First-principles data

Within r²SCAN shifted to the HSE06 gap, CsFeIO6 (space group P312) is found to have a calculated optical absorption onset relative to E$_{g}$ of 0.30 eV, an α at 589 nm (direct transitions only) of 7.2 per μm and a η$_{max}$ of an ideal 0.5 μm thick solar cell (direct transitions only) of 22.6 %.
Pb$_{2}$Mg$_{2}$S$_{3}$Se (space group Cmm2) was studied in GAM, where its volume equals 31 A^3/atom.
Mg$_{2}$YBaLi$_{3}$Sb$_{4}$ (space group P3m1) was studied in DFT-HSE06, where its calculated direct band gap equals 1.50 eV.
Within DFT-HSE06, Ca$_{2}$GeO$_{4}$ (space group Pnma) is found to have a calculated VBM–CBM gap of 5.5 eV.
A vacancy of Cd next to interstitial H in zinc-blende CdTe (space group F-43m) was studied in DFT-HSE06, where its complex binding energy (isolated defects minus complex) for p-type limit, E$_{F}$ = E$_{v}$ equals 0.80 eV, its complex binding energy (isolated defects minus complex) for E$_{F}$ = E$_{v}$ + E$_{g}$/2 equals 1.31 eV, its complex binding energy (isolated defects minus complex) for n-type limit, E$_{F}$ = E$_{c}$ equals 0.97 eV and its complex binding energy (isolated defects minus complex) for neutral defects equals 1.89 eV.
Within HSE06, as a correction to r²SCAN+rVV10, the (211) facet of Zr$_{2}$La$_{2}$O$_{7}$ pyrochlore (remark: a learned potential puts a cut that couldn't be used 0.40 J/m² lower) is found to have an ionization energy of the lowest-energy surface (HSE06) of 6.40 eV and a surface EA (HSE06) of 0.81 eV.
the tungsten nickel phosphide WNiP$_{8}$ (space group P$\bar{3}$1c) was studied in DFT-r2SCAN, where its EFG V$_{zz}$ (W) equals 3.28 ×10²¹ V/m², its EFG asymmetry parameter η at the W site equals 0.00, its EFG V$_{zz}$ (Ni) equals -0.31 ×10²¹ V/m², its EFG asymmetry parameter η at the Ni site equals 0.00, its unsigned quadrupole coupling constant (QCC) of Ni equals 1.21 MHz and its Ni NQR frequency ν$_{NQR}$ (highest line) equals 0.603 MHz.
intermetallic CaPtSn (space group Pnma) was studied in DFT-HSE06, where its calculated VBM–CBM gap equals 0.0 eV.
Within DFT-r2SCAN, the (100) facet of Ba$_{2}$CuP$_{2}$O$_{8}$ (space group C2/m) (top layer a half-occupied layer of Cu, then O) is found to have a position of filled surface states above the valence band edge of 0.33 eV and a directionally averaged tensile surface stress of 0.2 N/m.
The (11-20) surface of BaCa2Mg2In2 (space group R-3m) (10.2 Å film) was studied in DFT-r2SCAN, where its average DOS within approximately ±0.2 eV of the Fermi level equals 0.576 states/eV per atom.
Within r²SCAN+rVV10, the silver bismuth oxide Ag$_{25}$Bi$_{3}$O$_{18}$ (space group P$\bar{3}$) is found to have a shear modulus of 13 GPa and a Young's modulus E of 36 GPa.
intermetallic InGa$_{3}$Bi (space group C2/m) was studied in DFT-r2SCAN, where its EFG V$_{zz}$ (In) equals 7.63 ×10²¹ V/m², its EFG asymmetry parameter η at the In site equals 0.04, its unsigned quadrupole coupling constant (QCC) of In equals 143 MHz, its In NQR frequency ν$_{NQR}$ (highest line) equals 23.7 MHz, its EFG V$_{zz}$ (Bi) equals -12.2 ×10²¹ V/m² and its EFG asymmetry parameter η at the Bi site equals 0.07.
Within M06-2X, the sodium beryllium arsenide NaBeAs (space group P6$_{3}$/mmc) is found to have a calculated VBM–CBM gap of 4.1 eV.
MoTe$_{2}$ (0001) [P6$_{3}$/mmc] covered by BaZrO$_{3}$ (100) [Pm$\bar{3}$m] was studied in r²SCAN+rVV10 with HSE06 band edges, where its valence band discontinuity ΔE$_{v}$ (positive if higher in BaZrO$_{3}$) equals -1.41 eV and its conduction band discontinuity ΔE$_{c}$ (positive if higher in BaZrO$_{3}$) equals 2.06 eV.
The (110) surface of ScSeS (space group C2/m) (14.5 Å film) was studied in PET-OMAD-S (machine-learned potential), where its specific surface energy equals 0.7 J m-2.
Within DFT-r2SCAN, the strontium bismuth oxide Sr$_{3}$BiO$_{5}$ (space group P1) is found to have a mass per unit volume of 5.95 g/cm^3, an energy above the convex hull of competing phases of 19 meV atom⁻¹ and a cohesive energy (E$_{coh}$) of 4.86 eV/atom.
Si2H2S3 (space group Pnma) was studied in HSE06+D3, where its calculated VBM–CBM gap equals 4.4 eV.
URuSn (space group P-62m) was studied in DFT-r2SCAN, where its worst-axis resistivity scaling figure of merit ρ$_{0}$ × λ equals 94.6 ×10⁻¹⁶ Ω m².
Within DFT-r2SCAN, the (010) facet of VInO$_{4}$-V is found to have a specific surface energy of 0.7 J m-2.
Within r²SCAN+rVV10, the Ba–Pd exchange defect in barium palladium sulfide BaPdS$_{2}$ (space group Cmcm) (charge: 0) (remark: ends as another defect, in which an exchanged atom lies far from the site that it was given) is found to have an antisite pair formation energy (nearby sites) of 2.39 eV.
Heusler Mn2VGa (space group Fm-3m) was studied in RPBE, where its enthalpy of formation equals -0.2 eV/atom.
Within DFT-HSE06, a La$_{\mathrm{Zr}}$-Ga$_{\mathrm{Zr}}$ pair in monoclinic ZrO$_{2}$ (space group P2$_{1}$/c) (remark: the host may rearrange around Ga_Zr–La_Zr(+1); a lower state of Ga_Zr–La_Zr(+1) may be missing; shallow levels aren't counted) is found to have a highest stable q of 1 e.
Within DFT-r2SCAN, intermetallic Ca$_{3}$In$_{4}$Al$_{2}$ (space group C2/m) is found to have a width of the hyperbolic frequency range of 0.00 eV and an average interband dielectric loss factor ε″ over the 800–2500 nm band of 28.
Within DFT-HSE06, V$_{\mathrm{S}}$ in strontium tin sulfide Sr$_{2}$SnS$_{4}$ (space group Ama2) (site 4b at 0.25 0.07 0.81) is found to have an ε(2+/0) − E$_{v}$ of 1.32 eV and an E$_{c}$ − ε(2+/0) of 2.28 eV.
Within DFT-HSE06, C$_{22}$H$_{14}$F$_{2}$ (space group P$\bar{1}$) is found to have a calculated direct band gap of 3.85 eV and a calculated band gap with SOC of 3.78 eV.
intermetallic CeRuIn (space group C2/m) was studied in DFT-r2SCAN, where its EFG V$_{zz}$ (Ru) equals 22.6 ×10²¹ V/m², its EFG asymmetry parameter η at the Ru site equals 0.48, its unsigned quadrupole coupling constant (QCC) of Ru equals 251 MHz, its Ru NQR frequency ν$_{NQR}$ (highest line) equals 72.3 MHz, its EFG V$_{zz}$ (In) equals 9.77 ×10²¹ V/m² and its EFG asymmetry parameter η at the In site equals 0.47.
Y5SiS4 (space group I4/m) was studied in DFT-r2SCAN, where its K$_{0}$ equals 90 GPa.
Neutral Rb$_{\mathrm{i}}$ in rubidium palladium hydride Rb$_{2}$PdH$_{6}$ (space group Fm$\bar{3}$m) (36-atom cell) was studied in DFT (LDA) (remark: doubtful), where its total spin moment per cell equals 0.000 μB and its largest on-site spin moment equals 0.000 μB.
rocksalt ZrN (-2.4% biaxial strain in the (111) plane) was studied in DFT-HSE06, where its calculated VBM–CBM gap equals 0.0 eV. As measured, unstrained ZrN (NaCl type, Fm-3m) has a band gap of 0 eV (a metal, no gap).
melt-quenched amorphous LaO$_{x}$N$_{y}$ (N/(N+O) = 0.21) was studied in r²SCAN+rVV10 (remark: a learned potential made the glass), where its dielectric constant (electronic part) equals 4.97 and its static dielectric constant (electronic + ionic) equals 27.6.
Within DFT-r2SCAN, the yttrium silver hafnium sulfide YAgHfS$_{4}$ (space group Imma) is found to have a lowest q = 0 optical phonon frequency ν$_{opt}$ (minus sign if imaginary) of 47.71 cm⁻¹, an average κ$_{L}$ at 300 K of 2.018 W/mK and an orientation-averaged phonon thermal conductivity at 300 K for isotopically pure material of 2.021 W/mK.
the strontium europium protactinium oxide Sr$_{2}$EuPaO$_{6}$ (space group C2/m) was studied in DFT-r2SCAN, where its E$_{hull}$ equals 11 meV atom⁻¹, its cohesive energy (E$_{coh}$) equals 6.35 eV/atom, its mass per unit volume equals 6.75 g/cm^3 and its formation energy with SOC equals -3.448 eV/atom.